First-principles data

| Compound | Space group | System | Theory | Longitudinal speed of sound in a polycrystal [km/s] | Transverse speed of sound in a polycrystal [km/s] | Elastic Debye temperature [K] |
|---|---|---|---|---|---|---|
| BeZn3S4 | P-43m | - | PBE | 5.856 | 3.248 | 406.4 |
| cubic dirubidium sulfide | - | biaxial ε∥ = +1.6%, (001) plane | PBEsol | 3.034 | 1.639 | 161.9 |
| Mg2Ag2SbAs | P-4m2 | - | PBEsol | 3.889 | 1.575 | 191.8 |
| NaCl-type potassium hydride | - | - | PBEsol | 4.470 | 2.731 | 322.1 |